Computed values

When TaV3C4 (#221) is calculated with PBE, the conventional cell volume is 77.26 Å³, the number of atoms in the cell is 8 and the volume per atom is 9.658 Å³. We ran r²SCAN on Ti4Mo3 (#166) and found that its volume of the unit cell (hexagonal axes) is 337.3 Å³ and its number of formula units Z is 3. We ran PBE on TaAl5 (#167) and found that its unit cell volume (hexagonal axes, 36 atoms) is 587.2 Å³. We ran r²SCAN on Tl4Sb2O5 (#8) and found that its unit cell volume (22 atoms) is 520.5 Å³.